Computed values

cubic BiBaK (F-43m, #216) was studied in r2SCAN+D4, where its volume of the conventional unit cell equals 581.6 Å³ and its number of formula units Z equals 4.
Within MACE-MPA-0 (machine-learned potential), rhombohedral VCr3Si4 (R3, #146) is found to have a volume of the conventional unit cell (hexagonal axes) of 303.5 Å³ and a number of atoms in the cell of 24.
triclinic C10H8N2O2Te (P-1, #2) was studied in HSE06+D3(BJ), where its unit cell volume equals 489.2 Å³ and its number of formula units Z equals 2.
trigonal PdNaO6Br (P312, #149) was studied in r²SCAN, where its unit cell volume equals 110.3 Å³ and its number of atoms in the cell equals 9.
Within r²SCAN, monoclinic gallium niobate (GaNbO4) (C2/m, #12) is found to have a unit cell volume of 298.6 Å³, a number of atoms in the cell of 24 and a volume per atom of 12.44 Å³.
Sr2MnNpS6 (P21/c) was studied in r²SCAN, where its unit cell volume equals 466.0 Å³, its number of formula units Z equals 2 and its volume per atom equals 23.30 Å³.
trigonal Pt2NbSe3Te3 (P3m1, #156) was studied in rev-vdW-DF2, where its unit-cell volume (Z = 1) equals 214.7 Å³.
monoclinic rubidium hydrosulfide (RbHS) (P2_1/m, #11) was studied in SevenNet-l3i5 (machine-learned potential), where its cell volume V equals 166.6 Å³ and its number of formula units Z equals 2.